Calculated properties

We ran r2SCAN+rVV10 on SrPTe3 (No. 14) and found that its unit cell volume (20 atoms) is 656.0 Å³ and its volume per atom is 32.80 Å³. When Cd4SeTe3 (I-42m) is calculated with DFT-PBEsol, the unit cell volume (16 atoms) is 516.9 Å³. We ran DFT (LDA) on ReSeTe (No. 187) (remark: doubtful) and found that its unit cell volume (Z = 2) is 126.8 Å³. When Pt3PdNi4 (Pmm2) is calculated with PET-OMat-S (machine-learned potential), the unit cell volume (Z = 1) is 106.8 Å³ and the volume per atom is 13.34 Å³. When B7Se3 (C2/m) is calculated with r2SCAN+rVV10, the unit cell volume is 538.4 Å³, the number of atoms in the cell is 40 and the volume per atom is 13.46 Å³. We ran r2SCAN+rVV10 on Na3TlF6 (No. 159) and found that its unit cell volume (Z = 2) is 282.4 Å³. We ran DFT-HSE06 on Li2NiO2 (P-3m1) and found that its unit cell volume (5 atoms) is 41.35 Å³ and its volume per atom is 8.270 Å³. When InCuSc2O4 (No. 187) is calculated with DFT-r2SCAN, the unit cell volume is 109.2 Å³ and the number of atoms in the cell is 8. When La4Os4Fe2O19 (No. 23) is calculated with PBE+U, the unit cell volume (58 atoms) is 748.8 Å³ and the volume per atom is 12.91 Å³. When La (Im-3m) is calculated with DFT-PBEsol, the unit cell volume is 69.87 Å³ and the number of atoms in the cell is 2. When SmNi9In2 (P4/mbm) is calculated with DFT-PBE, the unit cell volume is 330.0 Å³ and the number of atoms in the cell is 24. When ruthenium oxide (No. 136) is calculated with DFT-PBEsol, the unit cell volume (Z = 2) is 61.72 Å³ and the volume per atom is 10.29 Å³. When LuNbO4 (Cmmm) is calculated with SCAN, the unit cell volume is 152.8 Å³ and the number of atoms in the cell is 12. We ran r2SCAN+U on BaV3(BO3)4 (No. 1) and found that its unit cell volume (Z = 1) is 209.8 Å³ and its volume per atom is 10.49 Å³. We ran DFT-r2SCAN on Co5Ni4 (No. 139) and found that its unit cell volume is 190.8 Å³ and its number of atoms in the cell is 18. We ran DFT-HSE06 on Cd2CuInSe4 (No. 8) and found that its unit cell volume (16 atoms) is 430.9 Å³. When IrCoNiSi6 (No. 44) is calculated with PET-OMat-S (machine-learned potential), the unit cell volume (Z = 2) is 249.9 Å³. When Mg3WN4 (No. 121) is calculated with MACE-MPA-0 (machine-learned potential), the unit cell volume (16 atoms) is 212.9 Å³. We ran vdW-DF-C09 on PbTiBr6 (No. 149) and found that its unit cell volume (Z = 1) is 250.1 Å³. We ran DFT-PBEsol on BaBi2O6 (No. 162) and found that its unit cell volume (Z = 1) is 155.9 Å³. We ran DFT-PBEsol on In5B2AlP8 (No. 6) and found that its unit cell volume is 332.8 Å³ and its number of formula units Z is 1. We ran DFT-r2SCAN on YbPt5P (No. 123) and found that its unit cell volume is 113.0 Å³ and its number of formula units Z is 1. We ran MACE-MPA-0 (machine-learned potential) on K3RbSeS4 (R3m) and found that its unit cell volume (hexagonal axes) is 890.6 Å³ and its number of atoms in the cell is 27. We ran PET-OMat-S (machine-learned potential) on WTiO4 (No. 65) (remark: doubtful: it relaxed to a cell whose proportions differ from the given one's by over 8%) and found that its unit cell volume is 138.4 Å³ and its number of formula units Z is 2.